DFT results

We ran r²SCAN on Au3AgPd6 (#11) and found that its palladium 4d occupation number per atom is 9.4, its EF-referenced center of mass of the occupied Pd 4d partial DOS is -2.05 eV, its silver 4d occupation number per atom is 9.8, its EF-referenced center of mass of the occupied Ag 4d partial DOS is -4.14 eV, its gold 5d occupation number per atom is 9.7 and its EF-referenced center of mass of the occupied Au 5d partial DOS is -3.86 eV.